DFT results

With DD-r2SCANH with spin-orbit coupling, we obtain for the barium copper sulfide BaCu2S2 (Pnma, no. 62) a theoretical electronic band gap of 2.1 eV. When it is measured, the band gap is 2.3 eV (α). Calculations on intermetallic La8Ir5Pd (I-4, no. 82) with DFT (r2SCAN) yield a mean net atomic charge of La from Bader analysis of 1.34 e, a mean net atomic charge of Ir from Bader analysis of -1.86 e and a mean net atomic charge of Pd from Bader analysis of -1.42 e. With DFT (r2SCAN), we obtain for CaMg2Ti2O7 (Cmc21) (at 600 K) a frequency at 50% cumulative lattice thermal conductivity for 100 nm grains of 92 1/cm and a frequency at 90% cumulative lattice thermal conductivity for 100 nm grains of 323 1/cm. Calculations on Mg3Cu (Pnma) with DFT (r2SCAN) yield an absorption cross section per unit volume of a small sphere in water from 400 to 700 nm of 9.2 μm²/μm³ and an absorption cross section per unit volume of a small sphere in water from 700 to 1350 nm of 1.6 μm²/μm³. Calculations on artroeite (PbAlO2H2F3) with r2SCAN+rVV10 yield a m*_DOS,h of 5.7 m_e, a valence-band effective DOS at 300 K of 3.4e+20 cm^-3 and an energy separation between the two highest valence bands of 0.15 eV. Calculations on WTlSbO6 (Ima2, no. 46) with r2SCAN shifted to the HSE06 gap yield an optical absorption edge at 1 μm⁻¹ (direct transitions only) of 4.37 eV, a theoretical absorption onset relative to the band gap of 0.19 eV, an optical absorption edge at 10 μm⁻¹ (direct transitions only) of 4.49 eV, a direct absorption coefficient at 589 nm of 0.00 per μm and an ideal PCE at 0.5 μm absorber thickness (direct transitions only) of 0.0 %. Calculations on the lanthanum cobalt aluminum sulfide La3CoAlS7 (P6_3, no. 173) with DFT (r2SCAN) yield a closest Al–S contact distance of 2.22 Å, a closest Co–S contact distance of 2.46 Å and a closest La–S contact distance of 2.89 Å. Calculations on the bismuth copper sulfide BiCuS (Pnma, no. 62) with DFT (r2SCAN) yield a reflectance at 450 nm of 45 %, a reflectance at 550 nm of 44 %, a reflectance at 633 nm of 43 % and a reflectance at 650 nm of 43 %. With DFT (r2SCAN), we obtain for a neutral zirconium vacancy in intermetallic ZrAuGa (P6_3/mmc, no. 194) (Zr-rich) a defect formation energy (no ionic relaxation) of 2.27 eV. Calculations on the nickel gallium sulfide Ni2GaS4 (Fd-3m, no. 227) with hybrid DFT (HSE06) yield a theoretical electronic band gap of 0.0 eV. Calculations on Ba2AgF8 (Immm) with DFT (r2SCAN) yield a total magnetic moment per atom of 0.0 μ_B/atom. With DFT (r2SCAN), we obtain for the (10-17) face of strontium calcium oxide SrCaO2 (R-3m, no. 166) (terminated by half a plane of Ca, with O beneath) a surface energy of 1.1 J m-2.